Calculated properties

According to PET-OMAD-S (machine-learned potential), In4BiSb3 [P-43m] has an orientation-averaged linear thermal expansion coefficient α_L(300 K) of 9.920 ppm/K, a thermodynamic Grüneisen parameter γ_th at 300 K of 1.040, a C_p(300 K) of 195.68 J/(mol K) and a S_298.15 of 362.80 J/(mol K).
According to PBEsol, Sc4O [Pm-3m] (remark: doubtful: the cell is unstable against strain in DFT) has an orientation-averaged linear thermal expansion coefficient α_L(300 K) of 12.32 ppm/K, a thermodynamic Grüneisen parameter γ_th at 300 K of 1.430, a C_p(300 K) of 121.25 J/(mol K) and a S_298.15 of 146.45 J/(mol K).
According to r2SCAN, Ca4H3F5 [P-43m] has an orientation-averaged linear thermal expansion coefficient α_L(300 K) of 15.75 ppm/K, a thermodynamic Grüneisen parameter γ_th at 300 K of 1.524, a C_p(300 K) of 220.8 J/(mol K) and a S_298.15 of 221.4 J/(mol K).
At the PET-OMAD-S (machine-learned potential) level, Co3Al2Ga [P-3m1] shows an orientation-averaged linear thermal expansion coefficient α_L(300 K) of 10.37 ppm/K, a thermodynamic Grüneisen parameter γ_th at 300 K of 1.743, a C_p(300 K) of 134.34 J/(mol K) and a S_298.15 of 142.56 J/(mol K).
At the PBEsol level, stannite Cu2HgSiTe4 [I-42m] shows an orientation-averaged linear thermal expansion coefficient α_L(300 K) of 7.843 ppm/K, a thermodynamic Grüneisen parameter γ_th at 300 K of 0.924, a C_p(300 K) of 191.36 J/(mol K) and a S_298.15 of 333.52 J/(mol K).
According to PBEsol, Ca2Mg3CdSb4 [Cm] has an orientation-averaged linear thermal expansion coefficient α_L(300 K) of 14.17 ppm/K, a thermodynamic Grüneisen parameter γ_th at 300 K of 1.288, a C_p(300 K) of 242.1 J/(mol K) and a S_298.15 of 383.8 J/(mol K).
At the r2SCAN level, zincblende magnesium selenide (MgSe) shows an orientation-averaged linear thermal expansion coefficient α_L(300 K) of 5.783 ppm/K, a thermodynamic Grüneisen parameter γ_th at 300 K of 0.603, a C_p(300 K) of 45.96 J/(mol K) and a S_298.15 of 63.88 J/(mol K). As measured, MgSe (phase not stated) has a standard entropy of 62.8 J/(mol K) (298 K). As measured, MgSe (rock salt, Fm-3m) has a heat capacity of 47.98 J/(mol K) (298 K).
According to r2SCAN, B2 CoGa [Pm-3m] has an orientation-averaged linear thermal expansion coefficient α_L(300 K) of 11.31 ppm/K, a thermodynamic Grüneisen parameter γ_th at 300 K of 2.023, a C_p(300 K) of 47.78 J/(mol K) and a S_298.15 of 56.96 J/(mol K).